{"compound": "shandite-type Pd₃Tl₂S₂", "method": "r2SCAN", "N(E_F) [per eV per atom]": 0.49}
{"compound": "tetragonal Cs₂Rb₄Au₂O", "space_group": "No. 139", "method": "r2SCAN", "N(E_F) [per eV per atom]": 0.66}
{"compound": "TiFe6Ga6", "space_group": "Immm", "method": "r2SCAN", "N(E_F) [per eV per atom]": 0.42}
{"compound": "V2C", "space_group": "Pbcn", "method": "r2SCAN", "N(E_F) [per eV per atom]": 0.46}
{"compound": "V3Rh2", "space_group": "I4/mmm", "method": "r2SCAN", "N(E_F) [per eV per atom]": 1.11}
{"compound": "PtSn5", "space_group": "I4/mcm", "method": "r2SCAN", "N(E_F) [per eV per atom]": 0.51}
{"compound": "tetragonal SrPtCuGe₂", "space_group": "No. 119", "method": "r2SCAN", "N(E_F) [per eV per atom]": 0.45}
{"compound": "NdRe2", "space_group": "P63/mmc", "method": "r2SCAN", "N(E_F) [per eV per atom]": 0.75}
{"compound": "orthorhombic CoNi₂Rh", "space_group": "No. 40", "method": "r2SCAN", "N(E_F) [per eV per atom]": 0.94}
{"compound": "tetragonal Zr₂CuAs₃", "space_group": "No. 115", "method": "r2SCAN", "N(E_F) [per eV per atom]": 0.29}
{"compound": "FrZnSbTe3", "space_group": "Cmcm", "method": "r²SCAN+rVV10", "N(E_F) [per eV per atom]": 0.021}
{"compound": "Mg3Ga5", "space_group": "Cmcm", "method": "r2SCAN", "N(E_F) [per eV per atom]": 0.22}
{"compound": "rhombohedral Mg₃ZrNi₈", "space_group": "No. 160", "method": "r2SCAN", "N(E_F) [per eV per atom]": 0.73}
{"compound": "HfTa2Mn9", "space_group": "R-3m", "method": "r2SCAN", "N(E_F) [per eV per atom]": 0.65}
{"compound": "Sc4P3", "space_group": "R-3m", "method": "r2SCAN", "N(E_F) [per eV per atom]": 0.31}
{"compound": "orthorhombic Fe₅Pt₆Ge", "space_group": "No. 71", "method": "r2SCAN", "N(E_F) [per eV per atom]": 0.56}